First-principles data

When the BaGaGeH(11-20) surface (space group P3m1, No. 156) (4.3 Å film) is calculated with HISS+SOC, the surface ionisation energy is 3.84 eV.

We ran r2SCAN+D3(BJ) on ScBr3 (space group Pm-3m) (remark: without LO-TO splitting) and found that its ω_max(Γ) is 178 1/cm.

When C2GdO6Tl (space group C2/c, No. 15) is calculated with r²SCAN, the modulus of the Gd atomic spin moment with SO coupling is 6.85 Bohr magnetons.

When YInO3/PbTiO3 on PbTiO3(001) is calculated with a dielectric-dependent hybrid + spin-orbit coupling, the ΔEv (YInO3 relative to PbTiO3) is -0.933 eV, the calculated Eg(YInO3) is 4.890 eV and the calculated Eg(PbTiO3) is 2.467 eV.

We ran r2SCAN+rVV10 on AuCuIn2Te4 (space group I-4, No. 82) and found that its elastic constant C11 is 67.0 GPa, its elastic constant C12 is 44.7 GPa, its elastic constant C13 is 44.5 GPa, its elastic constant C33 is 66.2 GPa, its elastic constant C44 is 24.9 GPa and its elastic constant C66 is 25.6 GPa.

When CoF6LiMg (space group P4_2nm, No. 102) is calculated with HSE, the magnitude of the largest Co magnetic moment within atomic spheres is 3.21 Bohr magnetons and the magnitude of the largest F magnetic moment within atomic spheres is 0.12 Bohr magnetons.

When CrCsCuSe2Te (space group P2_1/m, No. 11) is calculated with r2SCAN+rVV10, the N(EF) including spin-orbit coupling is 0.27 per eV per atom.

We ran r²SCAN on Mn2Ni4GaAl (space group P4/mmm) and found that its E_f is -0.45 eV/atom.

When a-SiO2/largely crystalline HfO2 with a dipole layer of mixed oxide, 50% Sc plus 50% W is calculated with r2SCAN with HSE06's opening (remark: a learned potential made the glass), the calculated slab band gap is 4.091 eV.

We ran r2SCAN+rVV10 on non-crystalline Y/B-doped SiO2 (18 cation % Y and 5 cation % B) (remark: a learned potential made the glass) and found that its average Born effective charge of B is 2.16 e, its average Born effective charge of O is -1.71 e, its average Born effective charge of Si is 3.23 e and its average Born effective charge of Y is 3.50 e.

We ran r2SCAN+DMFT at 600 K with a fixed double counting on low-temperature Al11Mn4 and found that its light transmittance τv (metal film, thickness 10 nm, DMFT) is 18 %, its energy gap of the paramagnetic phase in the DMFT optical-response calculation is 0.0 eV, its DMFT optical spectral weight below 0.5 eV relative to band theory is 110 %, its optical absorption coefficient α at λ = 5000 nm (DMFT) is 10.3 per μm, its reflectance at a wavelength of 5000 nm from dynamical mean-field theory is 64 % and its flat-surface solar absorptivity calculated by DMFT is 48.1 %.

We ran r²SCAN on cubic perovskite RbZnF3 (space group Pm-3m) and found that its E_f is -2.82 eV/atom.

When Na2Ag2PuSe4 (space group C2/m) is calculated with HSE, the calculated smallest direct band-gap energy Eg,dir is 1.00 eV.

When CuSnZnZr (space group Pmmm, No. 47) is calculated with r²SCAN, the colour parameter L* is 75, the CIE 1976 a* coordinate is -4, the b* is 0.00 and the CIELAB chroma is 4.

We ran r²SCAN on Ti5MoFe4 (space group P4/mmm) and found that its interband contribution to ε2 at 3 eV is 29 and its interband contribution to ε2 at 5 eV is 11.

When Ca2La3Ru (space group Immm) is calculated with r²SCAN, the interband contribution to ε2 at 0.5 eV is 75, the interband contribution to ε2 at 0.75 eV is 48, the interband contribution to ε2 at 1 eV is 31, the interband contribution to ε2 at 1.25 eV is 23, the interband contribution to ε2 at 1.5 eV is 20 and the interband contribution to ε2 at 2 eV is 13.